Simulation summary

According to HSE06+BSE, ilmenite-type O3TiZn [R-3] (ε_biax = +1% in the (0001) plane) has an Eb (lowest direct exciton) of 0.423 eV, an excitation energy of the lowest-lying bright excitonic state of 4.428 eV and an index of refraction at 589 nm (excitons included) of 2.404.

According to HSE06+BSE, Kr [Fm-3m] (+3% biaxial strain in the (111) plane, other dimensions held) has an Eb (lowest direct exciton) of 2.118 eV, an excitation energy of the lowest-lying bright excitonic state of 6.492 eV and an index of refraction at 589 nm (excitons included) of 1.460. Measurements on unstrained Kr (fcc, Fm-3m) find an exciton binding energy of 1.53 eV (Wannier series Rydberg, fitted for n >= 2). Measurements on unstrained Kr (solid, Fm-3m) find a refractive index of 1.346 (at 546.1 nm, solid at the triple point).